First-principles data

Co$_{2}$Fe$_{4}$Ni$_{3}$ (C2/m)
functional: DFT (PBEsol)
volume of the conventional unit cell (18 atoms): 193.2 Å³

TaGa2 (P6/mmm)
functional: DFT (PBEsol)
unit cell volume (3 atoms): 47.08 Å³
volume per atom: 15.69 Å³

ordered In$_{0.5}$Ga$_{0.5}$As (Cmmm)
functional: BEEF-vdW
volume of the unit cell: 1367 Å³
number of atoms in the cell: 48

Bi$_{2}$Cl$_{3}$Cs$_{3}$I$_{6}$ (P-3m1)
functional: RPBE
remark: it relaxed far from the starting structure
volume of the conventional unit cell (Z = 1): 736.8 Å³
volume per atom: 52.63 Å³

Cr$_{3}$O$_{14}$P$_{4}$ (P2$_{1}$/c)
functional: r2SCAN+U
cell volume V: 498.1 Å³
number of formula units Z: 2
volume per atom: 11.86 Å³

BaFe2Se3 (Pnma)
functional: RPBE
unit cell volume (Z = 4): 653.5 Å³

AlCrPd$_{6}$ (Cmmm)
functional: DFT (r2SCAN)
unit cell volume: 234.6 Å³
number of atoms in the cell: 16
volume per atom: 14.66 Å³

H$_{3}$Li$_{2}$Pt$_{2}$ (Pmmm)
functional: DFT (r2SCAN)
unit cell volume: 63.98 Å³
number of formula units Z: 1

Cd$_{3}$SeSnTe$_{3}$ (P4/mmm)
functional: hybrid DFT (HSE06)
volume of the unit cell: 222.7 Å³
number of formula units Z: 1

Co$_{3}$Fe$_{2}$Pd$_{3}$ (P3m1)
functional: EAM (force field)
cell volume V (Z = 1): 102.4 Å³

Au$_{8}$Ga$_{2}$Sn (C2/m)
functional: DFT (r2SCAN)
volume of the unit cell: 414.5 Å³
number of formula units Z: 2
volume per atom: 18.84 Å³

C$_{6}$Nb$_{3}$Ru$_{4}$Ta (P1)
functional: PET-OMat-S (machine-learned potential)
unit cell volume: 169.7 Å³
number of formula units Z: 1

Ba$_{3}$NPt (P2$_{1}$/c)
functional: r2SCAN+rVV10
volume of the conventional unit cell (20 atoms): 582.2 Å³

AlMg$_{2}$Pt$_{4}$Y (R-3m)
functional: DFT (r2SCAN)
unit cell volume (hexagonal axes, 24 atoms): 407.8 Å³
volume per atom: 16.99 Å³

BaCuS$_{5}$Th$_{2}$ (I4/mcm)
functional: DFT (r2SCAN)
unit cell volume: 829.4 Å³
number of formula units Z: 4

CrKNa$_{2}$O$_{4}$ (I-42m)
functional: DFT (r2SCAN)
unit-cell volume (Z = 2): 235.5 Å³
volume per atom: 14.72 Å³